According to r²SCAN with spin–orbit coupling, trigonal BaZnOSe [P3m1, #156] has a spin-orbit splitting energy Δ$_{0}$ of the valence band of 0.29 eV, a VB spin splitting of 0.00 meV, a magnitude of the conduction-band spin splitting of 0.00 meV and a spin-splitting parameter α of the conduction band of 0.15 eV Å.